Calculated properties

Formula  Space group  Theory  Result
Y2TaNbO8  P2  PBEsol  unit cell volume 144.7 Å³; number of formula units Z 1
Co3Ni  Pm-3n  r2SCAN  conventional cell volume 86.72 Å³; number of atoms in the cell 8
monoclinic B4As3Sb  Cm  LDA  volume of the unit cell 230.5 Å³; number of formula units Z 2
monoclinic ordered Ga0.5Al0.5P  Cm  GFN1-xTB (tight binding)  volume of the conventional unit cell 350.5 Å³; number of atoms in the cell 16